{"formula": "Mg2(SeO3)F2", "sg": "Pnma, No. 62", "case": "chlorine-on-oxygen substitution (Cl(O)), crystallographic site 4c, frac. coords. [0.16, 0.25, 0.1]", "xc": "r²SCAN with HSE06 band edges", "E(+/0) - E_VBM [eV]": 3.07, "donor ionization energy (+/0) [eV]": 3.74, "acceptor ionization energy (0/−) [eV]": 4.33, "E_CBM - E(0/−) [eV]": 2.48}
{"formula": "ordered Zn4Al0.5Ga0.5", "sg": "C2/m, No. 12", "case": "under biaxial strain of -1.5% in the (001) plane", "xc": "r²SCAN+D4", "remark": "doubtful", "total energy per atom referenced to zero strain [meV atom⁻¹]": 2.892}
{"formula": "neodymium disulfide", "sg": "P21/c, No. 14", "case": "for T = 300 K", "xc": "r²SCAN", "median mean free path of heat-carrying phonons [nm]": 21, "κ-weighted median phonon speed [km/s]": 2.5, "median τ of heat-carrying phonons [ps]": 8.2}
{"formula": "chalcopyrite cadmium silicon arsenide", "case": "mobile holes (h⁺)", "xc": "HSE06 + SOC", "thermopower at 900 K for a doping level of 1e+18 cm⁻³ [μV K⁻¹]": 638, "thermopower at 900 K for a doping level of 1e+19 cm⁻³ [μV K⁻¹]": 442, "thermopower at 900 K for a doping level of 1e+20 cm⁻³ [μV K⁻¹]": 265, "thermopower at 900 K for a doping level of 1e+21 cm⁻³ [μV K⁻¹]": 126}
{"formula": "Ni8Si (nickel silicide)", "sg": "I4/mmm, No. 139", "xc": "HSEsol", "density of electronic states g(E) within roughly 0.2 eV on either side of the Fermi level [states/eV per atom]": 0.320, "spin polarization near EF [%]": -35.34, "largest local magnetic moment (spin contribution) [Bohr magnetons]": 0.769}
{"formula": "Ta3VO8 (tantalum vanadium oxide)", "sg": "Cm, No. 8", "xc": "r²SCAN+U", "g(EF) [per eV per atom]": 0.095}
{"formula": "intermetallic TiMoRu3Ni3", "sg": "P4mm, No. 99", "xc": "WC", "density of electronic states g(E) within roughly 0.2 eV on either side of the Fermi level [states/eV per atom]": 0.782}
{"formula": "NaScP2S6", "sg": "Fdd2, No. 43", "xc": "r²SCAN", "volume per atom [Å³ per atom]": 25.4}
{"formula": "P63/mcm Y5Si3(10-10) on I4/mmm Ba2HfS4(110)", "xc": "r²SCAN+rVV10 with HSE06 band edges", "remark": "this method failed a lab check: a barrier's change between two metals on one substrate", "electron Schottky barrier [eV]": -0.575, "hole Schottky barrier [eV]": 2.20}
{"formula": "InSnMoO6 (indium tin molybdenum oxide)", "sg": "P42nm, No. 102", "xc": "r²SCAN+U", "magnetization M [μB per atom]": 0.00}
{"formula": "Nb3S4 (niobium sulfide)", "sg": "P63/m, No. 176", "case": "(11-20) face, S-terminated, with Nb beneath and, on the other side, S-terminated, with Nb and NbS beneath", "xc": "r²SCAN", "mean surface energy γ [J m-2]": 0.92, "average of the principal surface stresses (mean of both faces, tension positive) [N/m]": 0.7}
{"formula": "Ir4Zn5", "sg": "I4/mmm", "xc": "PBEsol", "density of electronic states g(E) within roughly 0.2 eV on either side of the Fermi level [states/eV per atom]": 0.610, "Voigt–Reuss–Hill shear modulus [GPa]": 73.64, "Young's modulus E in the Hill approximation [GPa]": 197.3, "elastic modulus C11 [GPa]": 341.8, "elastic modulus C12 [GPa]": 114.2, "elastic modulus C13 [GPa]": 156.2}
{"formula": "intermetallic W5Co", "sg": "Cmmm, No. 65", "case": "-0.75% [100] uniaxial strain", "xc": "PBEsol", "density of electronic states g(E) within roughly 0.2 eV on either side of the Fermi level [states/eV per atom]": 0.853, "spin polarization near EF [%]": -31.94, "largest local magnetic moment (spin contribution) [Bohr magnetons]": 1.246, "total energy per atom referenced to zero strain [meV atom⁻¹]": 0.857, "uniaxial tensile stress (negative in compression) [GPa]": -2.442}
{"formula": "Y6Ge2As3Se", "sg": "C2/m, No. 12", "xc": "r²SCAN", "volume per atom [Å³ per atom]": 24.9}
{"formula": "La3RhPt", "sg": "P21/m", "xc": "r²SCAN", "bare conduction-electron plasma energy Ep [eV]": 2.52, "minimum Drude plasma frequency over polarization directions [eV]": 2.02, "lowest plasmon excitation energy [eV]": 10.67, "−ε′/ε″ (633 nm)": 0.15, "fraction of incident sunlight absorbed by an opaque specimen [%]": 43, "visible light transmission (VLT) through a 10 nm film [%]": 31}
{"formula": "strontia", "sg": "Pm-3m, No. 221", "expt.": "SrO (cubic, Fm-3m): static permittivity 13.3", "xc": "r²SCAN", "static k value": 53.8}
{"formula": "P-3m1 CaZn2As2(0001) on F-43m CdSe(111)A", "xc": "r²SCAN+rVV10", "work of separation per unit area [J m-2]": 0.84, "shortest interfacial contact distance [Å]": 2.65, "interface dipole Δ [eV]": 0.40}
{"formula": "intermetallic ScPd6Bi", "sg": "P4/mmm, No. 123", "xc": "r²SCAN", "K0 [GPa]": 151}
{"formula": "Sc5Ti", "sg": "Cmmm", "xc": "r²SCAN", "elastic stiffness constant C44 [GPa]": 43.9, "elastic stiffness constant C55 [GPa]": 41.4, "elastic stiffness constant C66 [GPa]": 46.5}
{"formula": "B2 barium telluride", "xc": "r²SCAN and r²SCAN+rVV10", "static k value": 22.8}
{"formula": "Cs2WOCl5", "sg": "I4mm, No. 107", "xc": "r²SCAN+U+rVV10", "average electron effective mass [m₀]": 6.40}
{"formula": "CaPd2B", "sg": "P6222", "xc": "r²SCAN", "optical absorption per unit volume of a small spherical particle in water between 400 and 700 nm [μm²/μm³]": 24, "optical absorption per unit volume of a small spherical particle in water between 700 and 1350 nm [μm²/μm³]": 6.0}
{"formula": "LaFeRhGe2 (lanthanum iron rhodium germanide)", "sg": "I-4m2, No. 119", "case": "(101) face, terminated by half a plane of La, with Fe beneath and, on the other side, terminated by half a plane of La, with Rh beneath", "xc": "r²SCAN", "mean surface energy γ [J m-2]": 1.46, "average of the principal surface stresses (mean of both faces, tension positive) [N/m]": 0.6}
{"formula": "C13H11NO4", "sg": "P-1", "xc": "r²SCAN+rVV10", "electron effective mass for density of states calculations [m₀]": 8.1, "electron effective density of states (Nc) at room temperature [per cm³]": 5.7e+20, "energy separation to the next conduction band [eV]": 0.05, "hole effective mass [m₀]": 14, "density-of-states mass md* for holes [m₀]": 9.7, "valence-band effective DOS at room temperature [per cm³]": 7.6e+20}
{"formula": "ordered Hf0.5Ti0.5Ag", "sg": "P4mm, No. 99", "xc": "r²SCAN", "nearest-neighbour Ti–Ag distance [Å]": 2.80, "minimum Ag–Ag interatomic distance [Å]": 2.84, "nearest-neighbour Hf–Ag distance [Å]": 2.90}
{"formula": "Ta2Se9 (tantalum selenide)", "sg": "P-1, No. 2", "xc": "r²SCAN+rVV10 shifted to the HSE06 gap", "calculated absorption onset energy minus bandgap [eV]": 0.07, "optical absorption edge at 10 μm⁻¹ (direct transitions only) [eV]": 2.15, "direct-transition absorption coefficient α(589 nm) [per μm]": 7.5, "maximum theoretical PV efficiency for a 0.5-micrometer-thick absorber (direct absorption only) [%]": 30.1}
{"formula": "PbTiO3", "sg": "Imma", "expt.": "PbTiO3 (P4mm): density 7.78 g/cm³ (ceramic)", "xc": "r²SCAN", "ρ_calc [g/cc]": 8.26}
{"formula": "AgIn5Ga2", "sg": "Cmcm", "xc": "r²SCAN", "⟨q_Bader⟩(Ag) [e]": -0.33, "⟨q_Bader⟩(In) [e]": 0.10, "⟨q_Bader⟩(Ga) [e]": -0.10}
{"formula": "intermetallic CuAl", "sg": "P6/mmm, No. 191", "expt.": "CuAl (body-centered orthorhombic): band gap 0 eV (metallic, no gap)", "xc": "r²SCAN", "calculated band gap [eV]": 0.00}
{"formula": "intermetallic MoCrPt14", "sg": "P4/mmm, No. 123", "xc": "r²SCAN", "nearest-neighbour Cr–Pt distance [Å]": 2.73, "nearest-neighbour Mo–Pt distance [Å]": 2.73, "minimum Pt–Pt interatomic distance [Å]": 2.73}
{"formula": "MgP2 (magnesium phosphide)", "sg": "Pna21, No. 33", "case": "temperature: 300", "xc": "Boltzmann equation in the hybrid HSE06", "average κL at room temperature (HSE06, BTE) [W/m-K]": 13.62, "HSE06 Boltzmann-transport lattice thermal conductivity κl along the poorest-conducting direction at room temperature [W/m-K]": 11.70, "κL anisotropy (max/min) at room temperature from the HSE06 phonon BTE": 1.37, "average phonon broadening relative to mode frequency at room temperature from the BTE with the HSE06 hybrid functional [%]": 0.88}
{"formula": "CaB5O7F3", "sg": "Cmc21, No. 36", "xc": "r²SCAN", "dω/dP of the highest-frequency phonon [cm-1/GPa]": 2.2, "mode gamma of the highest-energy phonon": 0.07, "bulk modulus (K) [GPa]": 46}